Simulation summary

Within HSE12s, InAl₆N₇ in R3m (under uniaxial strain of +0.5% in the [0001] direction) is found to have a calculated band gap of 2.6 eV. ScRu2Si in P4/mmm was studied in DFT-r2SCAN, where its calculated band gap equals 0.0 eV. Within DFT-HSE06, PbPaBr₆ in R-3 is found to have a calculated band gap of 3.1 eV. Within DFT-HSE06, CsGaCl₃ in P-1 is found to have a calculated band gap of 5.0 eV. GeS₂ in Fdd2 (+1.5% shear, axes [001] and [010]) was studied in rVV10, where its calculated band gap equals 2.3 eV. Experiment gives unstrained GeS2 (amorphous, glass) an optical gap of 3.2 eV (approximate). Cd₃In₃P₃SeS₂ in Cm was studied in SG4, where its calculated band gap equals 0.7 eV. Within r²SCAN+rVV10, Ba3YSb3 in C2/c is found to have a calculated band gap of 0.5 eV. KAg₂SbS₄ in I-42m (geometry from r2SCAN plus rVV10 nonlocal correlation) was studied in CAM-B3LYP, where its calculated band gap equals 4.0 eV. Ta₂Si₃Ge₅ in R3m was studied in DFT-HSE06, where its calculated band gap equals 0.0 eV. Within DD-RSH-CAM with spin-orbit coupling, RaPo in Fm-3m is found to have a calculated band gap of 1.8 eV. NaTl₂TmF₆ in C2/m was studied in DFT-HSE06 (remark: 4f levels left out), where its calculated band gap equals 5.6 eV. NaCeVO5 in C2/c was studied in DFT-HSE06, where its calculated band gap equals 4.0 eV. PuZrF6 in Fm-3m was studied in DFT-r2SCAN, where its calculated band gap equals 0.0 eV. Within DFT-HSE06, Mo₂TiSi₃ in Amm2 (under uniaxial strain of +1.5% in the [010] direction) is found to have a calculated band gap of 0.0 eV. Rh2CuIn in P4/mmm was studied in DFT-HSE06, where its calculated band gap equals 0.0 eV. LiCd2AlTe4 in I-4 was studied in DFT-HSE06, where its calculated band gap equals 2.4 eV.